Computed values

[r2SCAN] Cr4RhIr in F-43m: unscreened free-carrier plasma energy ħω_p = 3.91 eV, lowest plasmon frequency = 12.30 eV, solar absorptance of an opaque sample = 32 %, visible light transmittance of a 10 nm film = 8 %, interband ε_2 averaged over 800–2500 nm = 79
[r2SCAN+rVV10] Pr₂BC in C2/m: root-mean-square displacement of Pr along one axis at 0 K = 0.036 Å, root-mean-square displacement of B along one axis at 0 K = 0.061 Å, root-mean-square displacement of C along one axis at 0 K = 0.060 Å
[r2SCAN] ZrRhPd₂ in P4/mmm: worst-axis ρ_0λ = 14.1 ×10⁻¹⁶ Ω m²
[HSE06] VRuIrSi3 in Pmm2: calculated energy gap = 0.00 eV
[r2SCAN+rVV10] NaCuIn₂Te₄ in I4̄: ΔE_hull = 49 meV atom⁻¹, cohesive energy = 3.05 eV atom⁻¹, calculated density = 5.14 g/cm^3, formation enthalpy with spin-orbit coupling = -0.477 eV atom⁻¹
[HSE06] ZnInGaO4 in R3m: calculated energy gap = 3.04 eV [expt.: ZnInGaO4 (phase not stated): band gap = 3.4 eV]
[r2SCAN + SOC] TbH₂Br in R3̄m, p-type transport: peak relaxation-time-normalized power factor at 300 K = 5.5 ×10¹⁰ W/(m K² s), peak relaxation-time-normalized power factor at 600 K = 11 ×10¹⁰ W/(m K² s), peak relaxation-time-normalized power factor at 900 K = 15 ×10¹⁰ W/(m K² s)
[r2SCAN] La₂RhPdGe₄ in Amm2: enthalpy of formation = -0.91 eV atom⁻¹